- IrCeSi [I4₁md]: HSE unit cell volume (12 atoms) 236.1 Å³
- Cr₂CoO₄ spinel: r2SCAN+U conventional cell volume (Z = 8) 582.4 Å³
- ZnNiV₃Ti [I4/mmm]: GGA-PBEsol cell volume (24 atoms) 312.8 Å³
- NiFe₃Ti₈ [P422]: HSE cell volume 177.1 Å³, number of atoms in the cell 12
- CaYAuGe [F-43m]: r²SCAN cell volume V 370.7 Å³, number of formula units Z 4
- PtV₃Nb₂ [Cmmm]: SevenNet-l3i5 (machine-learned potential) cell volume (12 atoms) 186.3 Å³, volume per atom 15.52 Å³
- Fe3Sb [Fm-3m]: r²SCAN unit cell volume 216.5 Å³, number of atoms in the cell 16, volume per atom 13.53 Å³
- Al₄In₂P₃As₃ [P3m1]: MACE-MPA-0 (machine-learned potential) unit cell volume 285.5 Å³, number of atoms in the cell 12
- Pt₅Rh₃ [I4̄m2]: GGA-PBEsol volume of the unit cell (Z = 2) 230.8 Å³
- Al₆Pd₄RuCo [I4/mmm]: GGA-PBEsol unit cell volume 323.3 Å³, number of atoms in the cell 24
- Sc₂NAs [R3̄m]: GGA-PBEsol unit cell volume (hexagonal axes) 179.5 Å³, number of formula units Z 3, volume per atom 14.96 Å³
- CsHF₂ [R3̄m]: SCAN+rVV10 cell volume V (hexagonal axes, 12 atoms) 271.7 Å³